Computed values

PBEsol gives Cd₂ZnS₃ (space group I4̄m2, No. 119) a unit cell volume (12 atoms) of 273.8 Å³. r2SCAN+rVV10 predicts that Si10C10F (space group P-3m1) has a conventional cell volume of 438.9 Å³ and a number of atoms in the cell of 42.